First-principles data

Q: What does r2SCAN+rVV10 give for B4O3N2 [P21/m]?
A: The volume of the conventional unit cell is 164.7 Å³ and the number of formula units Z is 2.

Task: estimate the PET-OMat-S (machine-learned potential) result for W4Mo3 [R3m].
Answer: conventional cell volume (hexagonal axes) 336.2 Å³ and number of formula units Z 3

Q: What does r2SCAN+rVV10 give for magnesium antimonide [C2/m]?
A: The unit cell volume is 809.4 Å³, the number of formula units Z is 6 and the volume per atom is 26.98 Å³.

Q: What does PET-OMat-S (machine-learned potential) give for layered perovskite LaLiNb2O7 [I-4m2]?
A: The volume of the conventional unit cell is 310.0 Å³ and the number of atoms in the cell is 22.